First-principles data

- In0.75Ga0.25As0.5P0.5/In0.625Ga0.375As0.5P0.5 interface (substrate: InP(001)): HSE06 with spin–orbit coupling CBM of the second layer relative to the first layer 0.0622 eV, VBM of the first layer relative to the second layer -0.0429 eV, calculated band gap Eg of the first layer 0.960 eV, calculated band gap Eg of the second layer 0.980 eV
- Hg0.375Zn0.375Cd0.25S/Hg0.3125Zn0.5Cd0.1875S interface (substrate: ZnSe(001)): HSE06 with spin–orbit coupling CBM of the second layer relative to the first layer 0.187 eV, VBM of the first layer relative to the second layer 0.084 eV, calculated band gap Eg of the first layer 1.638 eV, calculated band gap Eg of the second layer 1.909 eV
- Sr0.5Pb0.5Zr0.25Ti0.75O3/KNbO3 interface (substrate: Sr0.5Pb0.5Zr0.25Ti0.75O3(001)): a dielectric-dependent hybrid with spin–orbit coupling (remark: this method failed a lab check: barrier for electrons) CBM of the second layer relative to the first layer -0.563 eV
- Si0.3125Ge0.6875/Ge0.90625Sn0.09375 on Ge(110): HSE06 with spin–orbit coupling CBM of the second layer relative to the first layer -0.117 eV, VBM of the first layer relative to the second layer -0.412 eV, calculated band gap Eg of the first layer 0.893 eV, calculated band gap Eg of the second layer 0.364 eV
- Sr0.5Ca0.5ZrO3/PbSnO3 on PbHfO3(001): a dielectric-dependent hybrid with spin–orbit coupling (remark: this method failed a lab check: barrier for electrons) CBM of the second layer relative to the first layer -1.959 eV
- β-In0.5Al0.5GaO3/β-In0.25Al0.75GaO3 interface (substrate: β-In0.25Al0.75GaO3(−201)): a dielectric-dependent hybrid with spin–orbit coupling CBM of the second layer relative to the first layer 0.406 eV, calculated band gap Eg of the first layer 4.78 eV, calculated band gap Eg of the second layer 5.52 eV
- Si0.4375Ge0.5625/Si on Si(001): HSE06 with spin–orbit coupling CBM of the second layer relative to the first layer -0.196 eV, VBM of the first layer relative to the second layer 0.586 eV, calculated band gap Eg of the first layer 0.733 eV, calculated band gap Eg of the second layer 1.123 eV
- Ga0.375In0.625Sb/In0.3125Al0.4375Ga0.25Sb interface (substrate: In0.375Ga0.625Sb(001)): HSE06 with spin–orbit coupling CBM of the second layer relative to the first layer 0.482 eV, VBM of the first layer relative to the second layer 0.262 eV, calculated band gap Eg of the first layer 0.173 eV, calculated band gap Eg of the second layer 0.917 eV